r²SCAN predicts that Ho2ZnS2O14Te2 in P-1, No. 2 (at 300 K) has a third-order force as a percentage of the second-order force for classical thermal displacements of 14, a percentage contribution of four-phonon processes to the scattering of heat-carrying phonons of 28 and a tunnelling contribution as a percentage of thermal conductivity of 19. r²SCAN+rVV10 predicts that AuBiO3 in Pnma, No. 62 has a V/N of 14.5 Å3/atom. r²SCAN predicts that a nearest-neighbor Sn_Hf–Nb_Hf pair in monoclinic HfO2 in P21/c, No. 14 has a lowest obtained energy ΔE_min at 4.54 Å defect spacing and charge +1, measured from the closest-pair configuration of 0.09 eV. r²SCAN predicts that Pt4ScLa2Si3 in P-4m2, No. 115 has a bare intraband plasma frequency ħω_p of 3.46 eV, a lowest bare plasma energy over all polarisations of 2.52 eV, a ħω of the lowest plasmon of 15.08 eV, a percentage of solar radiation absorbed by an opaque slab of 48 %, a visible light transmittance of a 10 nm film of 38 % and a spectral width of the hyperbolic regime of 0.00 eV. r²SCAN gives Zn3CoLa4 in P4/mmm, No. 123 a Bader volume averaged over La sites of 25.0 Å^3, a Bader volume averaged over Co sites of 24.7 Å^3 and a Bader volume averaged over Zn sites of 26.7 Å^3. r²SCAN predicts that ZnCu2SiSe4 in Pmn21, No. 31 has a K/μ of 2.25, a speed of longitudinal sound waves of 4.62 km s⁻¹, a vt of 2.44 km s⁻¹, a Debye-averaged speed of sound of 2.73 km s⁻¹, a ΘD of 294 K and a minimum lattice thermal conductivity of 0.69 W/(m K). r²SCAN gives MnRuAl2 in P4/mmm a Vzz at the Mn nucleus of 2.86 ×10²¹ V/m², a ηQ(Mn) of 0.56, a magnitude of the Mn quadrupole coupling constant of 22.8 MHz, a highest nuclear quadrupole resonance frequency of manganese of 6.49 MHz, a Vzz at the Ru nucleus of -4.76 ×10²¹ V/m² and a ηQ(Ru) of 0.46. r²SCAN+rVV10 and r²SCAN gives InCdAsS in R3m, No. 160 (remark: signs depend on the cell's orientation) a piezoelectric stress coefficient e15 of 0.07 C m⁻², a piezoelectric stress coefficient e22 of 0.09 C m⁻², a piezoelectric stress coefficient e31 of 0.01 C m⁻² and a piezoelectric stress coefficient e33 of -0.24 C m⁻². r²SCAN+U+rVV10 gives TlCdFeCl5 in C2/c a magnitude of the Fe spin magnetic moment with spin-orbit coupling of 3.51 μ_B. r²SCAN+rVV10 gives Pm-3m MgAu(110) on Pnma Sb2S3(100) (remark: this method failed a lab check: work of separation) an ideal work of separation of 0.625 J/m^2. HSE06 gives TiYSi2O7 in C2, No. 5 a theoretical electronic band gap of 3.27 eV. r²SCAN predicts that Sc2ThLaBaSiSbS in P4/nmm, No. 129 has a formation energy from the elements of -1.20 eV atom⁻¹. r²SCAN and r²SCAN+rVV10 predicts that CdAg2SiSe4 in I-42m, No. 121 has a static dielectric constant κ of 10.2. r²SCAN predicts that AgGeSiP3 in Cm (at 300 K) has a 50% thermal conductivity accumulation frequency at 100 nm grain size of 74 cm-1 and a 90% thermal conductivity accumulation frequency at 100 nm grain size of 186 cm-1. r²SCAN gives AgHf2C in Cmcm, No. 63 a formation energy from the elements of -0.59 eV atom⁻¹. r²SCAN+rVV10 gives SnMnAgTe3 in P21/m, No. 11 a Fermi-level DOS including spin-orbit effects of 0.28 per eV per atom. r²SCAN gives In5RhLa3 in P-62m, No. 189 a mean atoms-in-molecules (AIM) charge on La of 1.36 e, a mean atoms-in-molecules (AIM) charge on Rh of -1.20 e and a mean atoms-in-molecules (AIM) charge on In of -0.58 e. PBEsol predicts that Ni5CoFe2 in Pmmm, No. 47 (-1.2% uniaxial strain along [001]) has an average DOS within approximately ±0.2 eV of the Fermi level of 0.663 states/eV per atom, a spin polarization ratio near the Fermi energy of -54.04 %, a largest single-site spin moment (m_max) of 2.748 μ_B, a strain energy Es of 0.833 meV per atom and a uniaxial normal stress (compression negative) of -2.089 GPa. r²SCAN+rVV10 predicts that PbCsPS4 in Pnma, No. 62 has an electron effective mass me* along the c direction of 0.37 m_0 and a me* along b of 1.0 m_0. r²SCAN, from the optical spectrum predicts that SnTi3 in Cmcm, No. 63 has a Drude plasma frequency of 1.63 eV. PBEsol predicts that Hf2Ni2Si3 in P21/m has an average DOS within approximately ±0.4 eV of the Fermi level of 0.418 states/eV per atom. r²SCAN+SOC gives Mo2NiCo in P4/mmm (on the lattice of Mo2RhCo) a magnetization M of 0.23 Bohr magnetons per atom. r²SCAN+rVV10 predicts that Pu2PbCl8 in C2/m, No. 12 has a formation energy from the elements of -2.14 eV atom⁻¹. r²SCAN gives AuSr2P in Fm-3m, No. 225 a V/N of 26.6 Å3/atom. r²SCAN+rVV10 gives a PbS(111)/ZnGeO3(0001) junction an ideal work of separation of 0.76 J/m^2, a d_min (film–substrate) of 2.33 Å and an interface dipole barrier of -0.71 eV. r²SCAN predicts that CoY2LaCa in P4/mmm, No. 123 has a 3d orbital population per Co atom (occupied states) of 8.0 and a mean energy of the filled cobalt 3d states measured from the Fermi level of -1.86 eV. r²SCAN predicts that hexagonal Cu3P has an imaginary part of the interband dielectric function at 0.5 eV of 35, an imaginary part of the interband dielectric function at 0.75 eV of 19, an imaginary part of the interband dielectric function at 1 eV of 12, an imaginary part of the interband dielectric function at 1.25 eV of 14, an imaginary part of the interband dielectric function at 1.5 eV of 19 and an imaginary part of the interband dielectric function at 2 eV of 21. r²SCAN gives GeNb3O6 in P63/mcm, No. 193 a Bader volume averaged over Ge sites of 17.4 Å^3, a Bader volume averaged over Nb sites of 11.0 Å^3 and a Bader volume averaged over O sites of 13.6 Å^3. r²SCAN+rVV10 predicts that EuRb2I4 in Pbam, No. 55 has a mean atoms-in-molecules (AIM) charge on Rb of 0.83 e, a mean atoms-in-molecules (AIM) charge on Eu of 1.48 e and a mean atoms-in-molecules (AIM) charge on I of -0.79 e. r²SCAN gives RhLi4H5 in I4/mmm, No. 139 a real dielectric function ε1(633 nm) of -1.5 and an ε2 at 633 nm of 2.2. r²SCAN predicts that Ca2Ni3B6 in Cmmm has a spectral width of the hyperbolic regime of 0.00 eV and an average interband dielectric loss factor ε″ over the 800–2500 nm band of 39. r²SCAN predicts that CoFeRhS4 in P4122 has a 3d orbital population per Co atom (occupied states) of 7.5, a mean energy of the filled cobalt 3d states measured from the Fermi level of -2.61 eV, a 3d orbital population per Fe atom (occupied states) of 6.1, a mean energy of the filled iron 3d states measured from the Fermi level of -4.63 eV, a 4d orbital population per Rh atom (occupied states) of 7.8 and a mean energy of the filled rhodium 4d states measured from the Fermi level of -2.93 eV.